Calculated properties

| Crystal | Symmetry | System | Theory | Remark | Result |
|---|---|---|---|---|---|
| Cl₆CuFeK₂ | Fm3̄m | - | r²SCAN+U | - | m*_DOS (electrons) 2.5 m_e; effective density of states for electrons at T = 300 K 9.8e+19 cm^-3; energy of the next same-spin conduction band above the lowest conduction band 0.18 eV; effective mass of holes 0.96 m_e; effective hole mass for density of states calculations 2.0 m_e; Nv at 300 K 7.2e+19 cm^-3 |
| Ag₂Zn₃ | C2/m | - | DFT (r2SCAN) | - | perceptual lightness L* 85; CIE 1976 a* coordinate 2; b* 1; CIELAB chroma 2 |
| GdAl₀.₂₅Ga₀.₇₅O₃ | Pnma | disordered solid solution | DFT (r2SCAN) | - | mean Al–O NN distance 1.93 angstrom; mean Ga–O NN distance 1.98 angstrom |
| hexagonal B₂Re | P6₃/mmc | - | B3LYP | - | heat of formation -0.4 eV per atom |
| AlRh₂Y₂Zn | Ibam | - | DFT (r2SCAN) | - | elastic stiffness C44 38.0 GPa; elastic stiffness C55 21.9 GPa; elastic stiffness C66 36.8 GPa |
| Co₅MgO₂₈P₈ | P1 | - | r²SCAN+U | - | heat of formation -2.1 eV per atom |
| GeIrTe | P21/c | - | DFT (r2SCAN) | - | B/G 1.51; longitudinal sound velocity vL 4.84 km s⁻¹; transverse sound velocity 2.87 km s⁻¹; average sound velocity 3.18 km s⁻¹; ΘD 347 K; minimum lattice thermal conductivity κ_min 0.79 W/m·K |
| B₁₀Cs₂Na₂O₁₇ | C2/c | - | DFT (r2SCAN) | - | elastic stiffness C44 46.0 GPa; elastic stiffness C55 24.8 GPa; elastic stiffness C66 12.4 GPa; elastic stiffness C15 -17.0 GPa; elastic stiffness C25 3.8 GPa; elastic stiffness C35 -28.4 GPa |
| Mn₂O₁₂S₃Tl₂ langbeinite | - | - | r²SCAN+U+rVV10 | - | calculated smallest direct gap 4.28 eV |
| AgInS2 | Pna21 | interstitial Ag, in the growth that favours it most | r²SCAN with HSE06 band edges | - | formation energy (EF = Eg/2) 0.62 eV |
| MnS₂Sc₂Se₂ | Cm | - | r²SCAN shifted to the HSE06 gap | - | 589 nm refractive index for polarization 31° off the c-axis 3.07; refractive index at 589 nm for light polarized along b 3.17; n(589 nm) at 59° from the a axis 3.34 |
| Cd₄Mn₆S₃Se₆Te | Pm | - | MACE-MPA-0 (machine-learned potential) | - | Hill-averaged shear modulus GH 13.81 GPa; Hill Young's modulus EH 37.40 GPa; VRH Poisson's ratio 0.354; isotropic aggregate VP 3.688 km s⁻¹; transverse sound velocity vt of the polycrystalline aggregate 1.754 km s⁻¹; elastic-constant Debye temperature TD 195.1 K |
| Cl₆CsMnRh | P312 | - | r²SCAN+U+rVV10 | - | effective mass of conduction electrons within the a–b plane 9.0 m_e; electron effective mass along c 13 m_e |
| La₂NiPt₃Sn₄ | P4̄m2 | - | DFT (r2SCAN) | - | electric field gradient Vzz at La 4.38 ×10²¹ V/m²; asymmetry parameter η of the La EFG tensor 0.26; La quadrupolar coupling magnitude 21.8 MHz; maximum lanthanum nuclear quadrupole resonance (NQR) frequency 4.64 MHz |
| CoIr₂Te₆ | C2/m | - | DFT (r2SCAN) | the magnetic order is undecided | magnetic moment 0.1 μB/atom |
| 2H-MoS₂ | P6₃/mmc | (F(S) + Se(S)) complex | DFT (r2SCAN) | - | binding energy Eb (isolated defects minus complex) for (F(S)–Se(S))⁺ from F(S)⁺ + Se(S)⁰ 0.01 eV |